triclinic C₇H₇KO₆S (P1̄, triclinic)
functional: r²SCAN+rVV10
E_f: -0.75 eV atom⁻¹

orthorhombic CoSbTe (Pmn2₁, orthorhombic)
functional: DFT (r2SCAN)
E_f: -0.18 eV atom⁻¹